Simulation summary

Calculations on monoclinic V$_{5}$Pd in C2/m, monoclinic (-2.25% biaxial strain in the (001) plane) with r2SCAN meta-GGA yield a longest distance from Pd to its first shell of neighbours of 3.015 Å and a strain normal to the (001) plane of 2.235 %.